DFT results

Compound & Symmetry & Method & Result \\
\hline
CsMgUSe$_{3}$ & P2$_{1}$/m & r2SCAN+rVV10 & unit cell volume 407.2 Å³; number of atoms in the cell 12 \\
BiInTe & Pnma & r2SCAN+rVV10 & unit cell volume 416.3 Å³; number of formula units Z 4 \\
MgIn$_{2}$SnTe$_{4}$ & I$\bar{4}$2m & r2SCAN+rVV10 & unit cell volume 510.7 Å³; number of atoms in the cell 16 \\
Sc8Zr2ZnHg & I4/mmm & DFT (PBEsol) & unit cell volume 527.9 Å³; number of atoms in the cell 24; volume per atom 21.99 Å³ \\
Fe$_{11}$O$_{16}$ & Cc & r2SCAN+U & unit cell volume 1178 Å³; number of atoms in the cell 108 \\
CsAgI$_{2}$ & P4/nmm & HSE06 hybrid DFT & unit cell volume (Z = 2) 353.9 Å³ \\
Pt$_{2}$CuAl & Pmmm & SCAN & unit cell volume 53.35 Å³; number of atoms in the cell 4 \\
HfCoNiIn & I$\bar{4}$m2 & PET-OMat-S (machine-learned potential) & unit cell volume 123.2 Å³; number of formula units Z 2 \\
CrTaSe5 & P21/m & r2SCAN+rVV10 & unit cell volume (Z = 2) 302.0 Å³ \\
Cs$_{3}$Au$_{2}$Br$_{11}$ & P2$_{1}$/c & r2SCAN+rVV10 & unit cell volume (64 atoms) 2216 Å³ \\
Ti$_{3}$CN$_{2}$ & I4/mmm & r2SCAN meta-GGA & unit cell volume 116.7 Å³; number of atoms in the cell 12 \\
Ga$_{2}$Si$_{2}$O$_{7}$ & C2/m & r2SCAN meta-GGA & unit cell volume (22 atoms) 228.6 Å³ \\
SrIrAl & P4/nmm & r2SCAN meta-GGA & unit cell volume 135.7 Å³; number of formula units Z 2 \\
In$_{8}$P$_{7}$As & P3m1 & r2SCAN+D4 & unit cell volume 413.2 Å³; number of atoms in the cell 16; volume per atom 25.83 Å³ \\
CoTiO$_{3}$ & R3c & r2SCAN meta-GGA & unit cell volume (hexagonal axes) 305.1 Å³; number of formula units Z 6 \\
KNa$_{2}$Hg$_{3}$SbP & R3m & DFT (PBEsol) & unit cell volume (hexagonal axes) 696.9 Å³; number of atoms in the cell 24 \\